First-principles data

r²SCAN+rVV10 predicts that AgBiSnTe3 (space group P21/m) has an electron density of states mass of 1.4 m_e, an effective density of conduction states at 300 K of 4.2e+19 per cm³, a distance to the next conduction band of 0.00 eV, a hole mass of 0.30 m_e, a hole density of states mass of 1.7 m_e and an effective density of valence states at 300 K of 5.5e+19 per cm³.